{"compound": "Ba₆Te₂Se₃S", "space_group": "C2/m, #12", "method": "r²SCAN+rVV10", "vibrational entropy (50 K) [J/(mol K)]": 98, "vibrational entropy (100 K) [J/(mol K)]": 247, "vibrational entropy (200 K) [J/(mol K)]": 436, "vibrational entropy (298 K) [J/(mol K)]": 552, "vibrational entropy (600 K) [J/(mol K)]": 760, "vibrational entropy (1000 K) [J/(mol K)]": 912}